First-principles data

When the (100) surface of Ta3Cr3C [Fd-3m] (ending in half a plane of Cr2C2 over 2 Cr) is calculated with r²SCAN, the specific surface energy is 3.73 J m⁻².
When SrBaAs2 [P-62m] is calculated with r²SCAN+SOC (remark: The undoped crystal's own electrons and holes change the coefficient by 10 μV/K or more up to 10¹⁸ per cm³ at 600 K and up to 10¹⁹ at 900 K, and the second set's often at heavier doping and lower temperature too. Those values, of which some even have their sign reversed, hang on the gap, and on giving electrons and holes the same relaxation time. r2SCAN usually makes a gap too narrow. HSE06 gives these bands a gap of 0.82 eV), the thermopower of the undoped material at 300 K assuming DOS-proportional scattering is -521 μV K⁻¹, the thermopower of the undoped material at 600 K assuming DOS-proportional scattering is -239 μV K⁻¹ and the thermopower of the undoped material at 900 K assuming DOS-proportional scattering is -205 μV K⁻¹.
When pyrochlore Sn2Dy2O7 is calculated with r²SCAN, the density is 8.00 g/cm³ and the energy relative to competing phases is -71 meV atom⁻¹.
When Ru3YB2 [P6/mmm] is calculated with r²SCAN, the energy of the highest-frequency phonon mode is 87 meV.
When CuGaS2 (110) on a La2Hf2O7 (110) substrate is calculated with r²SCAN+rVV10, the W_sep is 0.78 J m⁻², the shortest distance across the interface is 1.86 Å and the interfacial dipole shift is 1.55 eV.
When Ni9VSc2 [P4/mmm] is calculated with r²SCAN, the worst-axis resistivity scaling figure of merit ρ_0 × λ is 25.8 ×10⁻¹⁶ Ω m² and the degree of transport spin polarisation is -3 %.
When InHg2AgS4 [I-42m] (+2% [001] uniaxial strain) is calculated with GGA-PBEsol, the lowest zone-centre optic mode frequency (negative when imaginary) is 30.51 cm-1.
We ran HSE on KAcSe2O6 [R-3] and found that its calculated energy band gap is 5.70 eV.